Simulation summary

Within HSE06 hybrid DFT, Zr3Y4O12 (No. 1) is found to have a magnetic moment of 0.00 μB/formula unit.

spinel Al2HgS4 was studied in HSE06 hybrid DFT, where its net moment equals 0.00 μB/formula unit.

MnNaF4 (No. 14) was studied in PBEsol+U, where its net moment equals 4.00 μB/formula unit.

Al4AgNa2Ge2 (No. 139) was studied in r2SCAN meta-GGA, where its total spin moment equals 0.00 μB per formula unit.

OsCe2Si3 (No. 69) was studied in r2SCAN meta-GGA (remark: the magnetic order is undecided), where its net moment per formula unit equals 0.00 μB.

AlNbO4 (Cm) was studied in HSE06 hybrid DFT, where its net magnetic moment equals 0.00 μB/formula unit.

Within DFT (PBEsol), LiMn2Rh3 (P4/mmm) (remark: another spin order may be lower) is found to have a total magnetic moment per formula unit of 6.77 μB.

Cr4NiB4H (Imm2) was studied in r2SCAN meta-GGA, where its magnetic moment equals 0.00 μB per formula unit.

Within r2SCAN+rVV10, Be2K3F7 (No. 5) is found to have a magnetic moment of 0.00 μB per formula unit.

Within LDA+U, DyNaS2 (No. 166) (remark: other calculations of this phase find no net moment) is found to have a magnetic moment per formula unit of 5.0 μB.

Within r2SCAN meta-GGA, RhTcHf2 (No. 225) is found to have a total spin moment of 0.00 μB per formula unit.

Within r2SCAN meta-GGA, Cu2Mn (No. 63) (remark: another spin order may be lower) is found to have a total spin moment of 3.95 μB per formula unit.